DFT results

Task: estimate the r2SCAN+U result for PbMnIrO6 (P-31c, trigonal).
Answer: energy above hull 31 meV/atom, density 7.77 g/cm³ and formation energy with spin-orbit coupling -1.286 eV/atom

Q: What does DFT (r2SCAN) give for LaGa4Am3O12 (Pm, monoclinic)?
A: The energy above hull is 30 meV/atom, the cohesive energy is 5.54 eV/atom, the density is 9.61 g/cm³ and the formation energy with spin-orbit coupling is -2.753 eV/atom.

Task: estimate the r2SCAN+rVV10 result for Rb2TlNbS4 (I-4, tetragonal).
Answer: energy above hull 88 meV/atom, cohesive energy 4.04 eV/atom, density 3.72 g/cm³ and formation energy with spin-orbit coupling -1.133 eV/atom

Task: estimate the r2SCAN+rVV10 result for C11H18O3 (P21, monoclinic).
Answer: energy above hull 136 meV/atom, cohesive energy 4.52 eV/atom and density 1.27 g/cm³